Simulation summary

DFT (LDA) gives cubic perovskite BaSiO3 (Pm-3m) a cell volume of 52.73 Å³ and a number of formula units Z of 1.